Calculated properties

| formula | symmetry | method | result |
|---|---|---|---|
| Hf3SnC | Pm-3m | r2SCAN | unit cell volume (5 atoms) 91.19 Å³ |
| Mo | Im-3m | PET-OMat-S (machine-learned potential) | volume of the unit cell (2 atoms) 31.58 Å³; volume per atom 15.79 Å³ |
| CdMgBr2I2 | Pmm2 | PBE+D3(BJ) | cell volume V 215.1 Å³; number of formula units Z 1; volume per atom 35.85 Å³ |
| NaInTe2 | I4/mcm | SCAN | unit cell volume 501.1 Å³; number of formula units Z 4 |
| Ga3PAsSb | Cm | SevenNet-0 (machine-learned potential) | volume of the conventional unit cell (Z = 4) 585.8 Å³; volume per atom 24.41 Å³ |
| tetragonal tungsten bronze K2LaNb5O15 | P4/mbm | r2SCAN | cell volume (46 atoms) 624.6 Å³ |
| HfPt5Sb | P4/mmm | r2SCAN | cell volume V 123.3 Å³; number of formula units Z 1; volume per atom 17.61 Å³ |
| La7Mo7O30 | R-3 | r²SCAN+U | cell volume V (hexagonal axes, 132 atoms) 1737 Å³; volume per atom 13.16 Å³ |